First-principles data

Q: What does r2SCAN+rVV10 give for FePo₂ in P3̄m1?
A: The magnetic moment per formula unit is 0.00 μB.

Q: What does DFT (LDA) give for rhombohedral BaTiO₃?
A: The magnetic moment per formula unit is 0.00 μB.

Q: What does LDA (VWN) give for Ru₂CoNi₂ in C2/m (remark: another spin order may be lower)?
A: The magnetic moment per formula unit is 2.52 μB.

Task: estimate the DFT-r2SCAN result for U₂Pt₂Sn in P4/mbm.
Answer: magnetic moment per formula unit 0.00 μB